{"compound": "Y₄Pd₃Si", "space_group": "#25", "method": "r²SCAN+rVV10", "total magnetic moment [μB/formula unit]": 0.00}
{"compound": "Co₁₂Cu₃Pd", "space_group": "#187", "method": "TASK", "remark": "another spin order may be lower", "total magnetic moment [μB/formula unit]": 22.10}
{"compound": "MoSbP", "space_group": "#12", "method": "r²SCAN+rVV10", "total magnetic moment [μB/formula unit]": 0.00}
{"compound": "Zn₃V₄(PO₄)₆", "space_group": "#2", "method": "r²SCAN+U", "total magnetic moment [μB/formula unit]": 0.00}
{"compound": "Hf3CrSe8", "space_group": "P-3m1", "method": "TM", "remark": "another spin order may be lower", "total magnetic moment [μB/formula unit]": 2.57}
{"compound": "TlBiSe2", "space_group": "P3m1", "method": "r²SCAN+rVV10", "total magnetic moment [μB/formula unit]": 0.00}
{"compound": "ScFeO₃", "space_group": "#167", "method": "DFT-HSE06", "remark": "another spin order may be lower", "total magnetic moment [μB/formula unit]": 1.0}
{"compound": "Ca₇PtGa₁₆Se₁₆S₁₆", "space_group": "#3", "method": "DFT-PBEsol", "total magnetic moment [μB/formula unit]": 0.00}
{"compound": "Ti₃MoIr₂", "space_group": "#65", "method": "DFT-r2SCAN", "total magnetic moment [μB/formula unit]": 0.00}
{"compound": "Li₄AgNp₃Se₈", "space_group": "#166", "method": "DFT-r2SCAN", "total magnetic moment [μB/formula unit]": 10.00}
{"compound": "Mg₂RhH₄", "space_group": "#71", "method": "DFT-r2SCAN", "total magnetic moment [μB/formula unit]": 0.00}
{"compound": "HgHfF6", "space_group": "R-3", "method": "DFT-r2SCAN", "total magnetic moment [μB/formula unit]": 0.00}
{"compound": "CsPb5ScO12", "space_group": "C2/m", "method": "r²SCAN+rVV10", "total magnetic moment [μB/formula unit]": 0.00}
{"compound": "La₂NBr₂F", "space_group": "#72", "method": "DFT-r2SCAN", "total magnetic moment [μB/formula unit]": 0.00}
{"compound": "CrFeB", "space_group": "#69", "method": "DFT-r2SCAN", "total magnetic moment [μB/formula unit]": 0.00}
{"compound": "CuMnTe₂", "space_group": "#33", "method": "DFT-r2SCAN", "total magnetic moment [μB/formula unit]": 4.0}
{"compound": "SiAs₄Se₈", "space_group": "#5", "method": "HSE06+D3", "total magnetic moment [μB/formula unit]": 0.00}
{"compound": "Tl₂Zn₂Mo₃O₁₂", "space_group": "#198", "method": "DFT-r2SCAN", "total magnetic moment [μB/formula unit]": 0.00}
{"compound": "FeAl", "space_group": "R-3m", "method": "WC", "total magnetic moment [μB/formula unit]": 0.67}
{"compound": "In₂MnCdF₆", "space_group": "#225", "method": "DFT-HSE06", "remark": "not the ground state", "total magnetic moment [μB/formula unit]": 5.0}
{"compound": "MgTiCu₂", "space_group": "#139", "method": "DFT-r2SCAN", "total magnetic moment [μB/formula unit]": 0.10}
{"compound": "CaZn₄Al", "space_group": "#65", "method": "DFT-r2SCAN", "total magnetic moment [μB/formula unit]": 0.00}
{"compound": "Y₂ZnGeO₆", "space_group": "#14", "method": "DFT-r2SCAN", "total magnetic moment [μB/formula unit]": 0.00}
{"compound": "CsBi₂Br₇", "space_group": "#2", "method": "r²SCAN+rVV10", "total magnetic moment [μB/formula unit]": 0.00}